Within DFT (r2SCAN), YLu3Zr2P6 in Amm2 is found to have a volume of the conventional unit cell (Z = 2) of 486.5 Å³.
Within r2SCAN+D3(BJ), Hf2 S1 Se3 in C2/m is found to have a volume of the conventional unit cell of 591.4 Å³, a number of formula units Z of 4 and a volume per atom of 24.64 Å³.
O2 Rb1 Sc1 in I$\bar{4}$2d was studied in DFT (r2SCAN), where its volume of the conventional unit cell equals 304.2 Å³ and its number of atoms in the cell equals 16.
NaAgIBr in R3m was studied in PET-MAD-S 1.6 (machine-learned potential), where its volume of the conventional unit cell (hexagonal axes, 12 atoms) equals 337.2 Å³.
Within PET-OMat-S (machine-learned potential), B1 Ga1 P2 in P3m1 is found to have a volume of the conventional unit cell of 128.0 Å³ and a number of formula units Z of 2.
Within MACE-MPA-0 (machine-learned potential), Ag4 Br1 Cl3 in I$\bar{4}$2m is found to have a volume of the conventional unit cell of 463.8 Å³ and a number of formula units Z of 2.
Within MACE-MPA-0 (machine-learned potential), B4 N1 P3 in Pm$\bar{3}$m is found to have a volume of the conventional unit cell of 76.54 Å³, a number of formula units Z of 1 and a volume per atom of 9.567 Å³.
Ti6CrRh5 in Cmmm was studied in DFT (r2SCAN), where its volume of the conventional unit cell equals 347.8 Å³ and its number of formula units Z equals 2.